{"compound": "NiMo₂W", "space_group": "I4/mmm, No. 139", "method": "HSE06 hybrid DFT", "theoretical electronic band gap [eV]": 0.00}